DFT results

orthorhombic B3KO9Sr4 in Ama2 by r2SCAN -> entropy of lattice vibrations at 50 K 27 J/(mol K), entropy of lattice vibrations at 100 K 102 J/(mol K), entropy of lattice vibrations at 200 K 245 J/(mol K), entropy of lattice vibrations at 298 K 355 J/(mol K), entropy of lattice vibrations at 600 K 592 J/(mol K), entropy of lattice vibrations at 1000 K 790 J/(mol K)